Calculated properties

Mg5CdIr4Ag2 (I4/mmm) by SevenNet-0 (machine-learned potential) -> volume of the unit cell 399.0 Å³, number of formula units Z 2
w-indium(III) nitride by DFT-PBEsol -> conventional cell volume 63.40 Å³, number of formula units Z 2, volume per atom 15.85 Å³
SnGeSi4 (P3m1) by DFT (r2SCAN) -> volume of the unit cell 136.8 Å³, number of formula units Z 1
CSi15 (Amm2) by PET-OMAD-S (machine-learned potential) -> unit-cell volume 592.6 Å³, number of atoms in the cell 32
Ga6AlSb7 (R3m) by DFT-PBEsol -> volume of the conventional unit cell (hexagonal axes) 1202 Å³, number of atoms in the cell 42
ordered Sn0.5Si0.125Ge0.375 (R3m) by MACE-MPA-0 (machine-learned potential) -> volume of the conventional unit cell (hexagonal axes, 24 atoms) 685.9 Å³
Y2MgHfN (P4/mmm) by DFT (r2SCAN) -> cell volume 106.4 Å³, number of formula units Z 1
hcp Y (P63/mmc) by MACE-MPA-0 (machine-learned potential) -> unit cell volume (2 atoms) 64.87 Å³